r2SCAN predicts that orthorhombic SrCaMg2Ag4 [Pmm2] (+2.4% biaxial strain in the (010) plane, other dimensions held) has a near-Fermi-level density of states (DOS, window half-width ≈ 0.2 eV) of 0.451 states/eV per atom, a total energy per atom referenced to zero strain of 6.972 meV/atom and a mean in-plane stress (negative in compression) of 1.876 GPa.

rVV10 gives rhombohedral Sn2ScSbS5 [R3m] a GH of 15.48 GPa, an isotropic Young's modulus in the Voigt–Reuss–Hill (VRH) scheme of 40.32 GPa, a second-order elastic constant C11 of 75.40 GPa, a second-order elastic constant C12 of 30.53 GPa, a second-order elastic constant C13 of 22.77 GPa and a second-order elastic constant C33 of 33.52 GPa.

r²SCAN+rVV10 gives tetragonal FrCuBr3 [I4/mmm] a ΔE_hull of 0.0 meV/atom, a density of 5.75 g/cc and a ΔEf with SOC of -1.088 eV/atom.

PET-OMat-S (machine-learned potential) predicts that tetragonal CrFe2Pd2 [I4/mmm] (at 4.5 GPa) has a lowest ω_opt(Γ) (< 0 if imaginary) of 94.85 cm⁻¹.